1. Pd4Co4Si3Ge (#107): PET-OMat-S (machine-learned potential) volume of the conventional unit cell 315.0 Å³, number of atoms in the cell 24, volume per atom 13.13 Å³
2. Cr3TaNb2C6 (#174): PET-OMat-S (machine-learned potential) volume of the unit cell 130.9 Å³, number of formula units Z 1, volume per atom 10.90 Å³
3. ordered Mg0.2Zn0.8O (#166): SevenNet-0 (machine-learned potential) volume of the unit cell (hexagonal axes) 302.2 Å³, number of atoms in the cell 30
4. rutile VO2 (P42/mnm): MACE-MPA-0 (machine-learned potential) unit cell volume (Z = 2) 62.04 Å³
5. In36GaBi35O (#8): DFT (r2SCAN) unit-cell volume 4574 Å³, number of formula units Z 2
6. Ba3Al2 (#164): AM05 unit cell volume (Z = 1) 199.4 Å³
7. 3R-NbS2 (R3m): GFN1-xTB (tight binding) (remark: doubtful: it relaxed to a cell whose proportions differ from the given one's by over 8%) cell volume (hexagonal axes, Z = 3) 143.4 Å³, volume per atom 15.93 Å³
8. MgSe (I-4m2): PET-OMat-S (machine-learned potential) volume of the unit cell (4 atoms) 107.9 Å³
9. HfTe2O6 (#12): DFT (r2SCAN) cell volume 278.8 Å³, number of formula units Z 2
10. copper (#225): DFT (LDA) volume of the conventional unit cell 44.47 Å³, number of atoms in the cell 4, volume per atom 11.12 Å³
11. ZrTa3Pt2Ge4 (#8): DFT (r2SCAN) volume of the unit cell 336.8 Å³, number of formula units Z 2
12. Zn2PbO4 (#227): HSE12 cell volume V 673.9 Å³, number of atoms in the cell 56
13. Rb3K5Br8 (R-3m): r²SCAN+rVV10 unit cell volume (hexagonal axes) 1770 Å³, number of formula units Z 3
14. Mg2Ir2Si (P4/mbm): DFT (r2SCAN) unit cell volume (Z = 2) 162.3 Å³
15. Mg2Ti2Pd (#139): HISS volume of the unit cell 180.1 Å³, number of atoms in the cell 10, volume per atom 18.01 Å³
16. ZrPt2In (#225): mBEEF conventional cell volume 283.3 Å³, number of atoms in the cell 16
17. SnSi2 (#156): GFN1-xTB (tight binding) volume of the conventional unit cell 303.1 Å³, number of atoms in the cell 12
18. Cs2CuPBr6 (P4/mmm): DFT-PBEsol volume of the conventional unit cell 284.4 Å³, number of atoms in the cell 10
19. C3H3IO2 (Cmce): r²SCAN+D3(BJ) cell volume 960.2 Å³, number of formula units Z 8
20. Ba2Sr2AsSbCl2 (P2/m): DFT (r2SCAN) cell volume 290.3 Å³, number of atoms in the cell 8, volume per atom 36.29 Å³
21. HfAuAl (F-43m): PET-OMAD-S (machine-learned potential) unit cell volume 240.9 Å³, number of atoms in the cell 12, volume per atom 20.08 Å³
22. TaW3 (Immm): EAM (force field) volume of the conventional unit cell (Z = 2) 130.4 Å³
23. Al6Ge5 (#167): r²SCAN+rVV10 cell volume (hexagonal axes) 1317 Å³, number of formula units Z 6
24. pyrochlore lanthanum hafnate (#227): hybrid DFT (HSE06) volume of the unit cell 1247 Å³, number of formula units Z 8
25. Al3NiRu (#156): DFT (LDA) unit cell volume 70.98 Å³, number of formula units Z 1
26. Pt2CuAl3 (P4/mmm): TM cell volume V (6 atoms) 82.75 Å³, volume per atom 13.79 Å³
27. AcMgZn2In (#119): DFT (r2SCAN) unit-cell volume 237.5 Å³, number of formula units Z 2
28. AsSb3Se3Te3 (#160): PBE+D3(BJ) unit cell volume (hexagonal axes, Z = 3) 828.5 Å³
29. CePbGa2O6 (#155): DFT-PBE unit-cell volume (hexagonal axes, Z = 3) 363.4 Å³, volume per atom 12.11 Å³
30. Tl2MnSiSe4 (#121): hybrid DFT (HSE06) (remark: not the ground state) unit cell volume 435.3 Å³, number of formula units Z 2
31. Sc2SbS (R-3m): PET-OMat-S (machine-learned potential) cell volume V (hexagonal axes) 256.4 Å³, number of atoms in the cell 12
32. KVO3 (Pbcm): revPBE volume of the unit cell 366.6 Å³, number of formula units Z 4